First-principles data

PbInCo2Ir2Hf2 (space group P-4m2)
functional: MS0
unit cell volume: 131.5 Å³
number of formula units Z: 1

Cr2Ni2BaO8 (space group P1)
functional: PBE+U
unit-cell volume (Z = 1): 168.5 Å³

calcium peroxide (space group I4/mmm)
functional: r2SCAN
unit-cell volume: 72.00 Å³
number of formula units Z: 2

Al6N4AsP (space group Cm)
functional: r2SCAN
volume of the unit cell: 316.5 Å³
number of atoms in the cell: 24

Cd5NiTi2 (space group I4/mmm)
functional: MACE-MPA-0 (machine-learned potential)
unit cell volume: 295.2 Å³
number of formula units Z: 2

Si3Ge5 (space group R3m)
functional: GFN1-xTB (tight binding)
cell volume V (hexagonal axes): 560.3 Å³
number of formula units Z: 3

MgV2O6·2H2O (space group C2/m)
functional: r²SCAN+rVV10
unit cell volume (30 atoms): 286.5 Å³
volume per atom: 9.550 Å³

Al2InScN4 (space group P-4m2)
functional: PBEsol
unit cell volume (8 atoms): 100.3 Å³
volume per atom: 12.54 Å³

Sn3Zn3Pt4 (space group P2/m)
functional: PET-OMAD-S (machine-learned potential)
unit-cell volume (10 atoms): 180.6 Å³

Nb2O2F3 (space group C2/c)
functional: PBE
unit cell volume (Z = 4): 371.8 Å³

RuTi2 (space group P4/mmm)
functional: r²SCAN+SOC
unit cell volume: 91.78 Å³
number of formula units Z: 2
volume per atom: 15.30 Å³

L12 lanthanum tristannide (space group Pm-3m)
functional: TPSS
unit cell volume (4 atoms): 109.0 Å³